DFT results

[r2SCAN] Mg4Pd2GeSi in #187: plasma frequency = 4.74 eV, rms Fermi velocity = 7.21 ×10⁵ m/s, resistivity times mean free path = 18.0 ×10⁻¹⁶ Ω m², lowest plasma frequency = 2.74 eV, highest plasma frequency = 5.47 eV, resistivity times mean free path along best axis = 14.2 ×10⁻¹⁶ Ω m²
[r2SCAN] ScPdAuGa in #216: plasma frequency = 5.82 eV, rms Fermi velocity = 6.82 ×10⁵ m/s, resistivity times mean free path = 10.3 ×10⁻¹⁶ Ω m²
[r2SCAN] ScAg2Sn in #59: plasma frequency = 3.53 eV, rms Fermi velocity = 5.00 ×10⁵ m/s, resistivity times mean free path = 21.1 ×10⁻¹⁶ Ω m², lowest plasma frequency = 2.80 eV, highest plasma frequency = 4.63 eV, resistivity times mean free path along best axis = 13.6 ×10⁻¹⁶ Ω m²
[r2SCAN] Cr3Rh4Ir in #139: plasma frequency = 4.88 eV, rms Fermi velocity = 4.08 ×10⁵ m/s, resistivity times mean free path = 9.02 ×10⁻¹⁶ Ω m², lowest plasma frequency = 3.32 eV, highest plasma frequency = 5.50 eV, resistivity times mean free path along best axis = 7.03 ×10⁻¹⁶ Ω m²
[r2SCAN+rVV10] La4AsSe3 in #65: plasma frequency = 4.39 eV, rms Fermi velocity = 6.63 ×10⁵ m/s, resistivity times mean free path = 17.6 ×10⁻¹⁶ Ω m², lowest plasma frequency = 4.26 eV, highest plasma frequency = 4.54 eV, resistivity times mean free path along best axis = 17.0 ×10⁻¹⁶ Ω m²
[r2SCAN+rVV10] Pd2RhTe6 in #162: plasma frequency = 4.59 eV, rms Fermi velocity = 8.07 ×10⁵ m/s, resistivity times mean free path = 20.5 ×10⁻¹⁶ Ω m², lowest plasma frequency = 3.98 eV, highest plasma frequency = 4.86 eV, resistivity times mean free path along best axis = 18.7 ×10⁻¹⁶ Ω m²
[r2SCAN] Y2Ni5Ga4 in Fmmm: plasma frequency = 3.53 eV, rms Fermi velocity = 3.57 ×10⁵ m/s, resistivity times mean free path = 15.2 ×10⁻¹⁶ Ω m², lowest plasma frequency = 2.81 eV, highest plasma frequency = 4.51 eV, resistivity times mean free path along best axis = 10.6 ×10⁻¹⁶ Ω m²
[r2SCAN] La6Ni2Ru in P21/c: plasma frequency = 1.81 eV, rms Fermi velocity = 1.96 ×10⁵ m/s, resistivity times mean free path = 32.1 ×10⁻¹⁶ Ω m², lowest plasma frequency = 1.77 eV, highest plasma frequency = 1.86 eV, resistivity times mean free path along best axis = 29.7 ×10⁻¹⁶ Ω m²
[r2SCAN] NaCl3 in Pm-3n: plasma frequency = 4.62 eV, rms Fermi velocity = 6.83 ×10⁵ m/s, resistivity times mean free path = 18.7 ×10⁻¹⁶ Ω m²
[r2SCAN+rVV10] Ba3Pt2As4 in #12: plasma frequency = 2.25 eV, rms Fermi velocity = 3.63 ×10⁵ m/s, resistivity times mean free path = 39.5 ×10⁻¹⁶ Ω m², lowest plasma frequency = 1.25 eV, highest plasma frequency = 2.90 eV, resistivity times mean free path along best axis = 26.0 ×10⁻¹⁶ Ω m²
[r2SCAN] Ca3Ni3Ga in #63: plasma frequency = 3.20 eV, rms Fermi velocity = 3.91 ×10⁵ m/s, resistivity times mean free path = 20.1 ×10⁻¹⁶ Ω m², lowest plasma frequency = 2.15 eV, highest plasma frequency = 4.18 eV, resistivity times mean free path along best axis = 13.2 ×10⁻¹⁶ Ω m²
[r2SCAN] Sr2NiSi3 in #69: plasma frequency = 3.10 eV, rms Fermi velocity = 4.46 ×10⁵ m/s, resistivity times mean free path = 24.1 ×10⁻¹⁶ Ω m², lowest plasma frequency = 1.73 eV, highest plasma frequency = 3.79 eV, resistivity times mean free path along best axis = 16.9 ×10⁻¹⁶ Ω m²
[r2SCAN+rVV10] Cs2CuCrSe4 in #70: plasma frequency = 1.06 eV, rms Fermi velocity = 1.54 ×10⁵ m/s, resistivity times mean free path = 83.1 ×10⁻¹⁶ Ω m², lowest plasma frequency = 0.42 eV, highest plasma frequency = 1.68 eV, resistivity times mean free path along best axis = 38.2 ×10⁻¹⁶ Ω m²
[r2SCAN] La3Pd7Ge4 in #12: plasma frequency = 2.68 eV, rms Fermi velocity = 3.35 ×10⁵ m/s, resistivity times mean free path = 24.7 ×10⁻¹⁶ Ω m², lowest plasma frequency = 2.33 eV, highest plasma frequency = 3.08 eV, resistivity times mean free path along best axis = 18.7 ×10⁻¹⁶ Ω m²
[r2SCAN] Sc2Ni2Rh4B in I4/mmm: plasma frequency = 4.32 eV, rms Fermi velocity = 4.77 ×10⁵ m/s, resistivity times mean free path = 13.1 ×10⁻¹⁶ Ω m², lowest plasma frequency = 3.68 eV, highest plasma frequency = 4.61 eV, resistivity times mean free path along best axis = 11.6 ×10⁻¹⁶ Ω m²
[r2SCAN] MgAg8Ga2 in #12: plasma frequency = 6.73 eV, rms Fermi velocity = 10.8 ×10⁵ m/s, resistivity times mean free path = 12.4 ×10⁻¹⁶ Ω m², lowest plasma frequency = 6.36 eV, highest plasma frequency = 7.02 eV, resistivity times mean free path along best axis = 11.6 ×10⁻¹⁶ Ω m²
[r2SCAN] ZnGa in #63: plasma frequency = 9.11 eV, rms Fermi velocity = 13.8 ×10⁵ m/s, resistivity times mean free path = 8.67 ×10⁻¹⁶ Ω m², lowest plasma frequency = 8.14 eV, highest plasma frequency = 10.56 eV, resistivity times mean free path along best axis = 6.96 ×10⁻¹⁶ Ω m²
[r2SCAN] CaNiGeN in P4/nmm: plasma frequency = 3.34 eV, rms Fermi velocity = 5.13 ×10⁵ m/s, resistivity times mean free path = 23.9 ×10⁻¹⁶ Ω m², lowest plasma frequency = 2.28 eV, highest plasma frequency = 3.77 eV, resistivity times mean free path along best axis = 19.2 ×10⁻¹⁶ Ω m²
[r2SCAN+rVV10] Bi2Sb2Te3 in #166: plasma frequency = 1.01 eV, rms Fermi velocity = 5.77 ×10⁵ m/s, resistivity times mean free path = 299 ×10⁻¹⁶ Ω m², lowest plasma frequency = 0.62 eV, highest plasma frequency = 1.16 eV, resistivity times mean free path along best axis = 229 ×10⁻¹⁶ Ω m²
[r2SCAN] PdCu4Zn4 in I4/mmm: plasma frequency = 8.06 eV, rms Fermi velocity = 10.4 ×10⁵ m/s, resistivity times mean free path = 8.20 ×10⁻¹⁶ Ω m², lowest plasma frequency = 7.96 eV, highest plasma frequency = 8.27 eV, resistivity times mean free path along best axis = 8.03 ×10⁻¹⁶ Ω m²
[r2SCAN] Hf2CoRu5B2 in #127: plasma frequency = 3.04 eV, rms Fermi velocity = 3.44 ×10⁵ m/s, resistivity times mean free path = 19.8 ×10⁻¹⁶ Ω m², lowest plasma frequency = 2.56 eV, highest plasma frequency = 3.81 eV, resistivity times mean free path along best axis = 12.8 ×10⁻¹⁶ Ω m²
[r2SCAN] Y5Zn3 in P4/mmm: plasma frequency = 2.10 eV, rms Fermi velocity = 2.37 ×10⁵ m/s, resistivity times mean free path = 28.5 ×10⁻¹⁶ Ω m², lowest plasma frequency = 1.38 eV, highest plasma frequency = 2.38 eV, resistivity times mean free path along best axis = 22.9 ×10⁻¹⁶ Ω m²
[r2SCAN] Hf2Pd4Cu3 in #12: plasma frequency = 3.64 eV, rms Fermi velocity = 4.16 ×10⁵ m/s, resistivity times mean free path = 16.8 ×10⁻¹⁶ Ω m², lowest plasma frequency = 2.97 eV, highest plasma frequency = 4.30 eV, resistivity times mean free path along best axis = 12.3 ×10⁻¹⁶ Ω m²
[r2SCAN] YbPb3 in #221: plasma frequency = 4.36 eV, rms Fermi velocity = 8.31 ×10⁵ m/s, resistivity times mean free path = 23.1 ×10⁻¹⁶ Ω m²
[r2SCAN] SrAu4Sb in F-43m: plasma frequency = 3.53 eV, rms Fermi velocity = 5.49 ×10⁵ m/s, resistivity times mean free path = 22.0 ×10⁻¹⁶ Ω m²
[r2SCAN] La2YPd4Ge3 in P-4m2: plasma frequency = 3.51 eV, rms Fermi velocity = 3.67 ×10⁵ m/s, resistivity times mean free path = 16.0 ×10⁻¹⁶ Ω m², lowest plasma frequency = 2.79 eV, highest plasma frequency = 3.82 eV, resistivity times mean free path along best axis = 13.2 ×10⁻¹⁶ Ω m²
[r2SCAN+rVV10] Na2MnCrTe4 in #10: plasma frequency = 1.85 eV, rms Fermi velocity = 3.54 ×10⁵ m/s, resistivity times mean free path = 55.0 ×10⁻¹⁶ Ω m², lowest plasma frequency = 1.29 eV, highest plasma frequency = 2.14 eV, resistivity times mean free path along best axis = 42.0 ×10⁻¹⁶ Ω m²
[r2SCAN] Ta2Pt3Zn in #123: plasma frequency = 5.52 eV, rms Fermi velocity = 6.75 ×10⁵ m/s, resistivity times mean free path = 11.8 ×10⁻¹⁶ Ω m², lowest plasma frequency = 5.28 eV, highest plasma frequency = 5.64 eV, resistivity times mean free path along best axis = 11.2 ×10⁻¹⁶ Ω m²
[r2SCAN] Ba8PdAu2 in C2/m: plasma frequency = 1.58 eV, rms Fermi velocity = 2.18 ×10⁵ m/s, resistivity times mean free path = 47.4 ×10⁻¹⁶ Ω m², highest plasma frequency = 1.76 eV, resistivity times mean free path along best axis = 39.0 ×10⁻¹⁶ Ω m²
[r2SCAN] Sc4Pd3Ag in P4/mmm: plasma frequency = 5.91 eV, rms Fermi velocity = 6.13 ×10⁵ m/s, resistivity times mean free path = 8.85 ×10⁻¹⁶ Ω m², lowest plasma frequency = 5.84 eV, highest plasma frequency = 5.94 eV, resistivity times mean free path along best axis = 8.78 ×10⁻¹⁶ Ω m²
[r2SCAN] YMg3Pd2 in Immm: plasma frequency = 4.03 eV, rms Fermi velocity = 5.44 ×10⁵ m/s, resistivity times mean free path = 18.4 ×10⁻¹⁶ Ω m², lowest plasma frequency = 2.90 eV, highest plasma frequency = 4.94 eV, resistivity times mean free path along best axis = 12.6 ×10⁻¹⁶ Ω m²
[r2SCAN] LaHfZrN3 in #11: plasma frequency = 2.30 eV, rms Fermi velocity = 2.79 ×10⁵ m/s, resistivity times mean free path = 31.7 ×10⁻¹⁶ Ω m², lowest plasma frequency = 2.22 eV, highest plasma frequency = 2.35 eV, resistivity times mean free path along best axis = 29.7 ×10⁻¹⁶ Ω m²